First-principles data

Au1 Sn1 [Fddd, No. 70]; r²SCAN (remark: elastically unstable); density: 11.7 g/cm³ [lab value: Au1 Sn1 (δ, NiAs type, P63/mmc): density 11.74 g/cm³]
glassy Sb<sub>20</sub>Se<sub>80</sub>; r²SCAN+rVV10 (remark: a learned potential made the glass); density: 4.779 g/cm³; mean coordination: 2.30; mean bond length: 2.531 Å; formation energy: -0.0289 eV/atom